According to r2SCAN meta-GGA, rhombohedral yttrium oxyfluoride has a unit cell volume (hexagonal axes) of 236.0 Å³, a number of atoms in the cell of 18 and a volume per atom of 13.11 Å³.
According to r2SCAN meta-GGA, Cu2ZnSnSe4 (I-42m) has a unit cell volume (Z = 2) of 369.6 Å³.
At the r2SCAN+rVV10 level, hexagonal NaSnAs (P6_3mc, hexagonal) shows a unit cell volume (6 atoms) of 161.0 Å³.
According to r2SCAN meta-GGA, CaTlO6I (P312) has a unit-cell volume of 127.1 Å³ and a number of formula units Z of 1.
At the GGA-PBE level, hexagonal diiron phosphide shows a unit cell volume of 99.90 Å³ and a number of formula units Z of 3.
According to r2SCAN+U, orthorhombic VMoF7 (Imma, orthorhombic) has a unit-cell volume of 557.3 Å³, a number of formula units Z of 4 and a volume per atom of 15.48 Å³.
At the HISS level, rhombohedral Cr2SnC (R3m, rhombohedral) (remark: doubtful) shows a volume of the conventional unit cell (hexagonal axes, Z = 3) of 179.7 Å³.
At the GGA-PBEsol level, orthorhombic W4SiGe7 (Imm2, orthorhombic) shows a volume of the unit cell of 353.3 Å³, a number of formula units Z of 2 and a volume per atom of 14.72 Å³.
According to r2SCAN meta-GGA, HfTiNi2 (R-3m) has a cell volume V (hexagonal axes) of 180.0 Å³ and a number of atoms in the cell of 12.
According to r2SCAN meta-GGA, rhombohedral Ta3Ru8Al (R3m, rhombohedral) has a volume of the unit cell (hexagonal axes) of 546.8 Å³ and a number of formula units Z of 3.
At the GGA-PBEsol level, orthorhombic AuCu2Zn (Pmm2, orthorhombic) shows a cell volume (4 atoms) of 53.30 Å³.
According to r2SCAN meta-GGA, tetragonal Pb2AlTaO6 (P4/mmm, tetragonal) has a volume of the unit cell of 122.5 Å³, a number of atoms in the cell of 10 and a volume per atom of 12.25 Å³.
According to r2SCAN meta-GGA, orthorhombic Sn2GeSi2 (Imm2, orthorhombic) has a cell volume of 522.3 Å³, a number of formula units Z of 4 and a volume per atom of 26.12 Å³.
According to r2SCAN meta-GGA, Fe2Pt3Co7 (C2/m) has a unit cell volume of 296.7 Å³ and a number of atoms in the cell of 24.
According to r2SCAN meta-GGA, orthorhombic CuPS (Pnma, orthorhombic) has a volume of the unit cell (Z = 4) of 207.4 Å³.
According to PBEsol+D3(BJ), Li2LuIn (Fm-3m) has a unit cell volume (16 atoms) of 280.9 Å³.